Computed values

Compound; Symmetry; Functional; Relative area of the {001} form in the equilibrium morphology [%]
Ta5Ni4P4; I4/m; r2SCAN; 1.9